Computed values

r2SCAN run on CsRbOsO4 (I-4) finished: cell volume = 376.2 Å³, number of formula units Z = 2, volume per atom = 26.87 Å³
SCAN run on cubic perovskite CsSnI3 finished: cell volume (Z = 1) = 241.0 Å³, volume per atom = 48.19 Å³
LDA run on Cs5SeCl3 (P-62m) finished: cell volume (Z = 1) = 482.4 Å³
PBEsol run on Pb6S3Se2Te (P2/m) finished: cell volume = 335.5 Å³, number of formula units Z = 1
PBEsol run on Sr2BiTaO6 (R-3) finished: cell volume (hexagonal axes) = 441.3 Å³, number of formula units Z = 3
r2SCAN+rVV10 run on NbW2Se4Te2 (P3m1) finished: cell volume = 209.8 Å³, number of atoms in the cell = 9, volume per atom = 23.32 Å³
PBE run on hexagonal WO3 (P6/mmm) finished: cell volume (Z = 3) = 184.6 Å³
r2SCAN run on K2Hf9N12 (C2/m) finished: cell volume = 642.6 Å³, number of formula units Z = 2
PBE run on Ta3RuB4 (Immm) finished: cell volume = 187.2 Å³, number of formula units Z = 2
PBEsol run on K2HgF5 (P4/mmm) finished: cell volume (Z = 1) = 156.5 Å³, volume per atom = 19.56 Å³
r2SCAN+D3(BJ)-ATM run on SrHgPI (Pmm2) finished: cell volume = 135.4 Å³, number of formula units Z = 1
MEAM (force field) run on 8H-SiC finished: cell volume = 165.7 Å³, number of atoms in the cell = 16
MS0 run on MgHgZn2Se4 (I-42m) finished: cell volume = 402.3 Å³, number of formula units Z = 2, volume per atom = 25.14 Å³
r2SCAN+rVV10 run on Rb2CdGeTe4 (I-42m) finished: cell volume (16 atoms) = 557.0 Å³
r2SCAN+D3(BJ)-ATM run on ordered In2Se0.5S2.5 (Cm) finished: cell volume (20 atoms) = 472.1 Å³
PET-OMat-S (machine-learned potential) run on Cd3SSe2 (I-4m2) finished: cell volume = 343.2 Å³, number of formula units Z = 2, volume per atom = 28.60 Å³
r2SCAN+D3(BJ) run on CuAuHgSiSe4 (I-4) finished: cell volume = 378.8 Å³, number of formula units Z = 2, volume per atom = 23.68 Å³
PBE+D3(BJ) run on NaCl finished: cell volume (Z = 4) = 172.8 Å³
GFN1-xTB (tight binding) run on Ti4N3O (Cmmm) finished: cell volume = 149.6 Å³, number of formula units Z = 2
r2SCAN run on Li5ZrNAs2 (P4/mmm) finished: cell volume (9 atoms) = 137.2 Å³
r2SCAN run on PdPb2 (I4/mcm) finished: cell volume (Z = 4) = 283.6 Å³, volume per atom = 23.63 Å³
PBE run on NaCr3O8 (C2/m) finished: cell volume = 332.9 Å³, number of atoms in the cell = 24
PBEsol run on MgCd3Te4 (Amm2) finished: cell volume = 545.7 Å³, number of formula units Z = 2
r2SCAN+rVV10 run on Hf2CO2 (P63/mmc) finished: cell volume (10 atoms) = 119.2 Å³
LDA run on BaGa4 (I4/mmm) finished: cell volume (Z = 2) = 212.6 Å³, volume per atom = 21.26 Å³
r2SCAN run on In4GaSb5 (I-4m2) finished: cell volume = 678.8 Å³, number of formula units Z = 2, volume per atom = 33.94 Å³
r2SCAN run on LuMnGa (P4/nmm) finished: cell volume (6 atoms) = 116.7 Å³
PBEsol run on Fe5GaAl2 (I4/mmm) finished: cell volume (Z = 2) = 179.3 Å³
r2SCAN run on CuGa2TaN4 (Pmn21) finished: cell volume = 192.0 Å³, number of formula units Z = 2
r2SCAN run on Tc2Os7C (P-6m2) finished: cell volume = 131.8 Å³, number of formula units Z = 1
r2SCAN+D3(BJ) run on BeTe (P42/mnm) finished: cell volume = 186.4 Å³, number of atoms in the cell = 8
r2SCAN run on ScZrIr2 (P4/mmm) finished: cell volume (4 atoms) = 68.84 Å³